compound	symmetry	system	method	remark	electron band mass [m_0]
C8H7NO6	P21/m, No. 11	-	r²SCAN+rVV10	-	2.20
Ba3OsO7	P4/mbm	-	r2SCAN	-	2.10
YPb2SbO6	C2/c, No. 15	-	r2SCAN	-	0.45
LaKS4	P4/nbm, No. 125	-	r²SCAN+rVV10	-	0.69
Sc2W3O12 (scandium tungstate)	P2/c, No. 13	-	r2SCAN	-	6.90
GaAuSSe	I212121, No. 24	-	HSE06	-	0.09
Si2SeS2	Cc	-	PBEsol	-	1.32
chalcopyrite cadmium silicon arsenide	-	(100) plane strained biaxially by -1.5%	vdW-DF2	-	0.05
GaAsSiSe	P3m1	-	r²SCAN+D3(BJ)	doubtful	0.44
KH3N3C3O3Cl	R3m, No. 160	-	OFR2	doubtful	6.95
CoLaTeO6	P312, No. 149	-	r²SCAN+U	-	4.10
HgMgS2	P3m1	-	LDA	-	0.11
K2AtBr	R-3m, No. 166	-	r²SCAN+rVV10	-	0.33
Ge2OBr2	C2/m	-	r²SCAN+rVV10	-	0.70
Ca3Mn2N4	Pnna	-	r2SCAN	-	11.00
GaSr2BaO4F	I4/mcm, No. 140	-	PBEsol	-	0.38